DFT results

We ran DFT (r2SCAN) on Cu<sub>3</sub>(AsF<sub>6</sub>)F<sub>6</sub> (space group Im-3m, cubic) and found that its ⟨q<sub>Bader</sub>⟩(Cu) is 1.62 e, its ⟨q<sub>Bader</sub>⟩(As) is 3.29 e and its ⟨q<sub>Bader</sub>⟩(F) is -0.68 e. When YAg2Ga (space group P63/mmc) is calculated with DFT (r2SCAN), the ⟨q<sub>Bader</sub>⟩(Y) is 1.74 e, the ⟨q<sub>Bader</sub>⟩(Ag) is -0.80 e and the ⟨q<sub>Bader</sub>⟩(Ga) is -0.14 e. We ran DFT (r2SCAN) on LiAl(PO4)(OH) (space group P-1) and found that its ⟨q<sub>Bader</sub>⟩(Li) is 0.91 e, its ⟨q<sub>Bader</sub>⟩(Al) is 2.62 e, its ⟨q<sub>Bader</sub>⟩(H) is 0.61 e, its ⟨q<sub>Bader</sub>⟩(P) is 3.90 e and its ⟨q<sub>Bader</sub>⟩(O) is -1.61 e. When AgSe<sub>5</sub> (silver selenide) (space group Cc, monoclinic) is calculated with r2SCAN+rVV10, the ⟨q<sub>Bader</sub>⟩(Ag) is 0.33 e and the ⟨q<sub>Bader</sub>⟩(Se) is -0.07 e.